Computed values

According to r2SCAN+SOC, ZrTiAg$_{2}$Cu$_{2}$In$_{2}$ [P$\bar{4}$m2, No. 115] has a volume of the unit cell of 137.5 Å³, a number of formula units Z of 1 and a volume per atom of 17.18 Å³.

At the r2SCAN level, YSc3Ge8 [C222] shows a unit cell volume of 483.7 Å³, a number of atoms in the cell of 24 and a volume per atom of 20.16 Å³.

According to PET-MAD-S 1.6+D3(BJ) (machine-learned potential), In$_{3}$Bi$_{3}$S$_{2}$Se$_{2}$Te$_{5}$ [Cm, No. 8] has a unit-cell volume (30 atoms) of 901.3 Å³ and a volume per atom of 30.04 Å³.

At the r2SCAN level, Hf$_{3}$NbN$_{4}$ [Pmmm, No. 47] shows a unit cell volume (8 atoms) of 91.21 Å³.

According to PBEsol, Ge$_{2}$O$_{3}$ [P2$_{1}$/c, No. 14] has a volume of the unit cell of 218.0 Å³ and a number of atoms in the cell of 20.

At the AM05 level, Sc2Si2Se7 [C2/m] shows a unit-cell volume of 564.9 Å³ and a number of formula units Z of 2.

At the PET-OMat-S (machine-learned potential) level, Fe$_{6}$NO [R$\bar{3}$, No. 148] shows a unit cell volume (hexagonal axes, Z = 3) of 317.7 Å³ and a volume per atom of 13.24 Å³.

According to LDA, Ti$_{3}$In$_{2}$ [R$\bar{3}$m, No. 166] has a conventional cell volume (hexagonal axes) of 266.8 Å³, a number of formula units Z of 3 and a volume per atom of 17.79 Å³.

At the r2SCAN+D3(BJ) level, Nb$_{2}$CSe$_{2}$ [P$\bar{3}$m1, No. 164] shows a unit cell volume of 85.98 Å³ and a number of formula units Z of 1.

At the SevenNet-0 (machine-learned potential) level, Ni2AuAl [P4/mmm] shows a unit-cell volume (Z = 1) of 52.60 Å³ and a volume per atom of 13.15 Å³.

According to PET-OMat-S (machine-learned potential), LiCu2Si [Fm-3m] has a cell volume (16 atoms) of 190.1 Å³ and a volume per atom of 11.88 Å³.

According to r2SCAN, Rb3As5O9 [P31m] has a cell volume V of 354.2 Å³, a number of formula units Z of 1 and a volume per atom of 20.83 Å³.

According to rMS-RPBEl, Y$_{3}$Ta$_{2}$N$_{5}$O$_{2}$ [I4/mmm, No. 139] has a volume of the conventional unit cell of 322.8 Å³ and a number of atoms in the cell of 24.

According to r2SCAN, La$_{3}$Th$_{2}$UN$_{6}$ [C2/m, No. 12] has a volume of the unit cell of 414.5 Å³ and a number of atoms in the cell of 24.

According to rev-vdW-DF2, beta-magnesium molybdate has a unit cell volume of 652.3 Å³ and a number of atoms in the cell of 48.

At the rVV10 level, Sn2Ge6Se5Te3 [Pm] shows a unit cell volume of 445.5 Å³ and a number of atoms in the cell of 16.